PET-OMat-S (machine-learned potential) gives HgCdS2 [R3m] (P = 6 GPa) a lowest optical phonon at the zone centre (negative if imaginary) of 20.31 cm⁻¹.
r²SCAN+rVV10 predicts that NaMgF3 [Pm-3m] has a density of 2.98 g/cm³, an energy above competing phases of 55 meV/atom and a cohesive energy of 4.62 eV/atom. Measurements on NaMgF3 (neighborite, perovskite type, Pcmn, Pnma) find a density of 3.058 g/cm³ (X-ray density).
HSE06+SOC gives the In0.1875Ga0.8125As0.625P0.375/Al0.1875Ga0.8125As heterojunction, (001) orientation, at the in-plane lattice constant of GaAs an electron barrier from the first layer into the second of 0.102 eV, a hole barrier from the first layer into the second of -0.029 eV, a calculated first layer's gap of 1.461 eV and a calculated second layer's gap of 1.534 eV.
HSE gives a pair made of Hf-site In and Cu at an interstitial site in m-HfO2 (remark: the host may rearrange around In_Hf–Cu_i(-2)) a transition level above valence band (0/-2) of 5.01 eV and a transition level below conduction band (0/-2) of 0.68 eV.
G0W0@r²SCAN (with r²SCAN's spin-orbit coupling added) gives pyrite-type MgSe2 a calculated least direct gap by G0W0 with spin-orbit coupling of 3.39 eV and a calculated excess of the least direct gap over the band gap by G0W0 with spin-orbit coupling of 0.16 eV.
r²SCAN gives In2RuMg [Cmcm] a colour CIELAB (L*) of 75, a colour CIELAB (a*) of 7, a colour CIELAB (b*) of 4 and a colour CIELAB (C*) of 7.
r²SCAN gives Au2Ni3La [P6/mmm] a plasma frequency of 3.37 eV, a rms Fermi velocity of 3.27 ×10⁵ m/s, a resistivity times mean free path of 16.2 ×10⁻¹⁶ Ω m², a lowest plasma frequency of 2.91 eV, a highest plasma frequency of 4.14 eV and a resistivity times mean free path along best axis of 12.4 ×10⁻¹⁶ Ω m².
RPA@r²SCAN gives Pd2Mo [Immm] a formation energy of -0.1 eV/atom.
r²SCAN with HSE06 band edges gives Sn-site B in antifluorite SnMg2 [Fm-3m] a transition level above valence band (0/-1) of 0.01 eV and a transition level below conduction band (0/-1) of 0.18 eV.
r²SCAN+U predicts that V6Sr8O19 [C2] has a volume of 13 Å³/atom.
r²SCAN+rVV10 gives the (105) facet of La2ON [I41/amd] a work function of 2.4 eV.
r²SCAN+rVV10 predicts that NH4B6PO10(OH)4·H2O [P-1] has a bulk modulus of 27 GPa.
r²SCAN gives Ga4InN5 [R3m] a volume of 12 Å³/atom.
r²SCAN+rVV10 gives C20H20CdN2O8 [P-1] an elastic constant (C24) of -0.2 GPa, an elastic constant (C25) of -0.2 GPa, an elastic constant (C26) of -1.7 GPa, an elastic constant (C34) of 22.3 GPa, an elastic constant (C35) of -9.8 GPa and an elastic constant (C36) of -5.7 GPa.
PET-OMat-S (machine-learned potential) predicts that Ni2Pd [Fmmm] has a highest zone-centre vibration of the computed cell of 270.3 cm⁻¹.
r²SCAN+U predicts that MnW3(PO4)6 [R3] has a magnetisation of 0.17 T.
r²SCAN predicts that MnMg5Se6 [C2/m] has a highest phonon frequency of 321 cm-1, a highest longitudinal phonon frequency at gamma of 319 cm-1, a mean phonon frequency of 160 cm-1, a Debye temperature of the mean phonon frequency of 306 K, a widest phonon gap of 0 cm-1 and a zero point energy of 29.7 meV/atom.
r²SCAN+SOC gives Co2AgZn3 [Cmmm] a spin magnetisation of 0.45 T.
r²SCAN gives Sn4Au4Sc3 [Immm] a states at Fermi level with spin-orbit coupling of 0.30 per eV per atom.
SOGGA11 gives a neutral Ga vacancy (site 2 of 3) in Ga3InAsSb3 [Pmm2] (supercell size: 32 atoms, reference: pure elements) (remark: doubtful: it includes the strain energy of another functional's geometry) a formation energy of 1.4 eV.
r²SCAN predicts that Zn3AuPd2 [P4/mmm] has a states at Fermi level with spin-orbit coupling of 0.28 per eV per atom.
r²SCAN predicts that GaTaPd2 [P4/mmm] has a wavelength (dip in reflectance) of 420 nm and a reflectance (dip in reflectance) of 39 %.
HSE06+SOC predicts that the In0.25Al0.75Sb/GaSb heterojunction, (001) orientation, at the in-plane lattice constant of Al0.75Ga0.25Sb has an electron barrier from the first layer into the second of -0.535 eV, a hole barrier from the first layer into the second of -0.290 eV, a calculated first layer's gap of 1.328 eV and a calculated second layer's gap of 0.503 eV.
r²SCAN+SOC predicts that Ba2InGaSe5 [Cmc21] has a r2SCAN gap with the coupling of 1.38 eV.
r²SCAN+rVV10 gives BiPbLiCl6 [P-31c] a mean electron effective mass of 0.97 m_e.
r²SCAN predicts that NbNiPt5 [P4/mmm] has a mean Bader charge (Nb) of 1.77 e, a mean Bader charge (Ni) of 0.40 e and a mean Bader charge (Pt) of -0.44 e.
r²SCAN predicts that TcNpCa2N5 [Cmc21] has a nearest neighbours (Tc–N) of 1.71 Å, a nearest neighbours (Np–N) of 2.14 Å and a nearest neighbours (Ca–N) of 2.41 Å.
r²SCAN+rVV10 predicts that ScSbS3 [P21/m] has an electron mass (along b) of 0.37 m_e, an electron mass (at 7° from a) of 1.4 m_e and an electron mass (at 7° from the normal to the ab plane) of 3.4 m_e.
r²SCAN+SOC gives electrons in Mg4Te3S [Pmm2] a Seebeck coefficient at 600 K (doping 1e+18 per cm³) of -424 μV/K, a Seebeck coefficient at 600 K (doping 1e+19 per cm³) of -233 μV/K and a Seebeck coefficient at 600 K (doping 1e+20 per cm³) of -86 μV/K.
r²SCAN+U predicts that 1T-NiLi2O2 has a largest atomic moment of 1.69 μB, a magnetisation of 0.00 T and a lead of parallel spins over the best other order of -1 meV per magnetic atom.
r²SCAN gives IrRu6V5 [Immm] a calculated band gap of 0.0 eV.
r²SCAN gives Cm6TeO12 [R-3] an elastic constant (C15) of -1.2 GPa.